We ran DFT-r2SCAN on RhSi3P3 in P1 and found that its shear modulus of elasticity is 94.6 GPa, its Young's modulus is 229 GPa, its Poisson's ratio (μ) is 0.21, its density is 3.99 g/cm3, its bulk modulus (K) is 131 GPa and its universal anisotropy is 0.66.

We ran DFT-r2SCAN on HfZr5N5 in C2/m and found that its Im ε_inter at ħω = 3 eV is 7.2 and its Im ε_inter at ħω = 5 eV is 4.7.

We ran DFT-PBEsol on InAl5As6 in C222 and found that its calculated bandgap energy is 1.36 eV.

We ran r2SCAN+U+rVV10 on TlMo2O2Cl7 in Pmmn and found that its isochoric specific heat capacity (298 K) is 0.393 J g⁻¹ K⁻¹.

We ran DFT-r2SCAN on Ni3RhPt4 in I4/mmm and found that its hyperbolic window width is 0.00 eV and its mean imaginary part of the interband dielectric function from 800 to 2500 nm is 64.

When SrCaMg2Au4 in R-3m is calculated with DFT-r2SCAN, the plasma energy ħω_p is 5.60 eV, the root-mean-square Fermi velocity is 8.16 ×10⁵ m/s, the ρ·λ is 13.5 ×10⁻¹⁶ Ω m², the smallest intraband plasma frequency is 3.82 eV, the maximum plasma frequency is 6.30 eV and the electrical resistivity times electron mean free path (ρ·λ) for transport along the best axis is 10.9 ×10⁻¹⁶ Ω m².

When Tl3LaTe2O9 in P63/mmc is calculated with DFT-r2SCAN, the ⟨V_Bader⟩(Tl) is 27.0 Å3, the ⟨V_Bader⟩(La) is 18.2 Å3, the ⟨V_Bader⟩(Te) is 8.8 Å3 and the ⟨V_Bader⟩(O) is 14.6 Å3.

We ran DFT-r2SCAN on Cu2AuGe4 in C2/m and found that its bulk modulus B_0 is 101 GPa.